* tetragonal NiRu2 (space group #139), on the lattice of Ru2Pt: r2SCAN+rVV10 product of resistivity and electron mean free path in the ab plane 4.704 10⁻¹⁶ Ω m², ρλ along the c-axis 8.362 10⁻¹⁶ Ω m²
* rhombohedral VMo2C2 (space group #166): PBEsol product of resistivity and electron mean free path in the ab plane 7.699 10⁻¹⁶ Ω m², ρλ along the c-axis 15.07 10⁻¹⁶ Ω m², Voigt-Reuss-Hill Poisson ratio ν_VRH 0.298, polycrystalline longitudinal sound velocity 7.704 km/s, polycrystalline shear wave velocity 4.129 km/s, Debye temperature ΘD from the average sound velocity 620.7 K
* tetragonal Co2CaSiP (space group #107): PBEsol product of resistivity and electron mean free path in the ab plane 13.78 10⁻¹⁶ Ω m², ρλ along the c-axis 12.87 10⁻¹⁶ Ω m², Voigt-Reuss-Hill Poisson ratio ν_VRH 0.216, polycrystalline longitudinal sound velocity 7.001 km/s, polycrystalline shear wave velocity 4.213 km/s, Debye temperature ΘD from the average sound velocity 577.0 K
* tetragonal ZnLa3 (space group #123): PBEsol product of resistivity and electron mean free path in the ab plane 10.74 10⁻¹⁶ Ω m², ρλ along the c-axis 14.54 10⁻¹⁶ Ω m²
* tetragonal SnCu2Ag (space group #119), on the lattice of AgCu2Al: PBEsol product of resistivity and electron mean free path in the ab plane 9.610 10⁻¹⁶ Ω m², ρλ along the c-axis 9.509 10⁻¹⁶ Ω m²
* tetragonal NiHfLa (space group #129): PBEsol product of resistivity and electron mean free path in the ab plane 12.79 10⁻¹⁶ Ω m², ρλ along the c-axis 8.917 10⁻¹⁶ Ω m², Voigt-Reuss-Hill Poisson ratio ν_VRH 0.348, polycrystalline longitudinal sound velocity 3.598 km/s, polycrystalline shear wave velocity 1.736 km/s, Debye temperature ΘD from the average sound velocity 207.2 K
* tetragonal GaLu2 (space group #139): r²SCAN product of resistivity and electron mean free path in the ab plane 14.28 10⁻¹⁶ Ω m², ρλ along the c-axis 33.29 10⁻¹⁶ Ω m²
* Ti2AgAl3 (space group P3m1): PBEsol product of resistivity and electron mean free path in the ab plane 10.62 10⁻¹⁶ Ω m², ρλ along the c-axis 16.94 10⁻¹⁶ Ω m², Voigt-Reuss-Hill Poisson ratio ν_VRH 0.343, polycrystalline longitudinal sound velocity 5.660 km/s, polycrystalline shear wave velocity 2.766 km/s, Debye temperature ΘD from the average sound velocity 363.9 K
* rhombohedral Y2AsTe (space group #160): r²SCAN product of resistivity and electron mean free path in the ab plane 17.93 10⁻¹⁶ Ω m², ρλ along the c-axis 91.49 10⁻¹⁶ Ω m²
* trigonal Y3AsS2 (space group #164): PBEsol product of resistivity and electron mean free path in the ab plane 14.72 10⁻¹⁶ Ω m², ρλ along the c-axis 18.89 10⁻¹⁶ Ω m², Voigt-Reuss-Hill Poisson ratio ν_VRH 0.256, polycrystalline longitudinal sound velocity 5.684 km/s, polycrystalline shear wave velocity 3.257 km/s, Debye temperature ΘD from the average sound velocity 387.5 K
* tetragonal Al2NbCu (space group #123): r²SCAN product of resistivity and electron mean free path in the ab plane 17.91 10⁻¹⁶ Ω m², ρλ along the c-axis 15.74 10⁻¹⁶ Ω m²
* TaIrAl (space group I4mm): r²SCAN product of resistivity and electron mean free path in the ab plane 12.20 10⁻¹⁶ Ω m², ρλ along the c-axis 10.09 10⁻¹⁶ Ω m²